[r²SCAN] KInAl2Te4 (I422, tetragonal): total spin moment = 0.00 μB/formula unit
[r²SCAN] TiW3N6 (P6_3/mcm, hexagonal): magnetic moment per formula unit = 0.00 μB
[r²SCAN-L] MgNbCo2 (P4/mmm, tetragonal) (remark: other calculations of this phase find no net moment): total magnetic moment = 1.23 μB per formula unit
[r²SCAN] ZrFe5Ge (Pnma, orthorhombic): total magnetic moment per formula unit = 11.36 μB
[r²SCAN] Lu6VSb2 (P-62m, hexagonal): magnetic moment = 0.35 μB per formula unit
[PBEsol+SOC] NdIrSi3 (I4mm, tetragonal) (remark: other calculations of this phase find no net moment): total magnetization = 3.21 μB per formula unit
[r²SCAN] LiAlGe (P4/nmm, tetragonal): magnetic moment = 0.00 μB per formula unit
[PBE] ScSbO4 (P21/c): magnetic moment per formula unit = 0.00 μB
[r²SCAN+rVV10] La2GeTe4 (C2/m, monoclinic): magnetic moment = 0.00 μB per formula unit
[r²SCAN+rVV10] La16Pd15GeSb32 (I-42m, tetragonal): total spin moment = 0.00 μB/formula unit
[B3LYP] Fe3P (I-4) (remark: in its own antiferromagnetic order): total magnetic moment per formula unit = 0.00 μB
[r²SCAN] Sc6CuGaC2 (Fm-3m) (remark: the magnetic order is undecided): magnetic moment per formula unit = 1.92 μB
[PBEsol] CuCd2ZnO4 (Amm2) (remark: another spin order may be lower): magnetic moment per formula unit = 0.97 μB
[HSE06] ErAuAg4 (F-43m, cubic) (remark: not the ground state): magnetic moment = 2.63 μB per formula unit
[r²SCAN+rVV10] alpha-zinc metaphosphate: total magnetic moment per formula unit = 0.00 μB
[HSE06] Y2HfO5 (Pnma, orthorhombic): total magnetic moment per formula unit = 0.00 μB